GGA-PBEsol run on ordered Sr0.75Ca0.25Hg2 (space group No. 8) finished: unit cell volume (24 atoms) = 638.5 Å³
r2SCAN+D3(BJ) run on W3SeS (space group No. 63) finished: volume of the unit cell = 344.8 Å³, number of formula units Z = 4
r²SCAN run on Li3BaCd (space group Cm) finished: unit cell volume = 857.4 Å³, number of atoms in the cell = 30
PET-MAD-S 1.6+D3(BJ) (machine-learned potential) run on SnPtS4 (space group C2/m) finished: unit cell volume = 251.3 Å³, number of formula units Z = 2
SCAN+rVV10 run on cubic perovskite MnCaO3 (remark: not the ground state) finished: unit cell volume = 51.77 Å³, number of atoms in the cell = 5
r²SCAN run on InCuAgMg (space group No. 216) finished: conventional cell volume = 276.1 Å³, number of atoms in the cell = 16
r²SCAN run on Nb3Ta (space group No. 223) finished: conventional cell volume = 148.1 Å³, number of formula units Z = 2
r2SCAN+rVV10 run on 6H-MgRbCl3 (space group No. 194) finished: unit cell volume = 750.3 Å³, number of formula units Z = 6
r²SCAN run on Nb3Ta8 (space group No. 12) finished: unit cell volume (22 atoms) = 397.7 Å³
MACE-MPA-0+D3(BJ) (machine-learned potential) run on Ga4P2AsSb (space group P-42m) finished: unit cell volume = 182.1 Å³, number of formula units Z = 1
r²SCAN run on Zn2RuSc2 (space group No. 139) finished: cell volume (10 atoms) = 168.9 Å³, volume per atom = 16.89 Å³
MACE-MPA-0 (machine-learned potential) run on Ga3AlGeSb2Te (space group No. 8) finished: volume of the unit cell (Z = 2) = 457.6 Å³, volume per atom = 28.60 Å³
PET-OMat-S (machine-learned potential) run on Ni2CoSi6 (space group No. 139) finished: volume of the conventional unit cell (Z = 2) = 234.8 Å³
r²SCAN run on WBa2N3 (space group No. 2) finished: conventional cell volume (12 atoms) = 236.8 Å³
EAM (force field) run on MoTa4 (space group No. 87) finished: conventional cell volume (Z = 2) = 174.9 Å³
GGA-PBEsol run on SrYFe2O5 (space group P4/mmm) finished: cell volume V = 102.7 Å³, number of formula units Z = 1
SevenNet-l3i5 (machine-learned potential) run on YBO3 (space group No. 167) finished: conventional cell volume (hexagonal axes, Z = 6) = 366.3 Å³
r²SCAN run on Rh4NiY5 (space group No. 123) finished: unit-cell volume = 197.8 Å³, number of atoms in the cell = 10, volume per atom = 19.78 Å³
r²SCAN run on GdCsO2 (space group No. 194) finished: cell volume = 152.7 Å³, number of atoms in the cell = 8
r2SCAN+U run on WNa2Cl6 (space group No. 14) finished: unit cell volume (Z = 2) = 444.2 Å³
r²SCAN run on NaCl-type SnAs finished: volume of the conventional unit cell (Z = 4) = 190.3 Å³
HSE06 run on AgTlTe (space group No. 62) finished: cell volume V (12 atoms) = 344.6 Å³
PBE+D3 run on BiRbGeS4 (space group No. 14) finished: unit-cell volume (Z = 4) = 748.4 Å³
r²SCAN run on Hf24Si7CO64 (space group No. 111) finished: unit cell volume (96 atoms) = 1004 Å³
GGA-PBEsol run on YSc4N5 (space group No. 166) finished: unit-cell volume (hexagonal axes) = 352.6 Å³, number of atoms in the cell = 30
r2SCAN+rVV10 run on Li2OHF (space group No. 107) finished: unit cell volume = 107.1 Å³, number of formula units Z = 2
HISS run on CaAgSbO4 (space group No. 82) (remark: doubtful: it relaxed to a cell whose proportions differ from the given one's by over 8%) finished: conventional cell volume = 276.8 Å³, number of formula units Z = 2
HSE06 run on Zn2Pt2AgLa (space group No. 66) finished: unit cell volume (24 atoms) = 448.4 Å³
MS0 run on Ni4YSi6 (space group No. 121) finished: unit cell volume (Z = 2) = 305.2 Å³, volume per atom = 13.87 Å³
HSE06 run on V2HfO6 (space group No. 136) finished: cell volume (18 atoms) = 191.0 Å³
r²SCAN run on AlPt2Ru2Ti2 (space group No. 139) finished: unit cell volume (Z = 2) = 205.0 Å³
r2SCAN+rVV10 run on HgZr2H2 (space group No. 139) finished: volume of the conventional unit cell = 138.9 Å³, number of atoms in the cell = 10, volume per atom = 13.89 Å³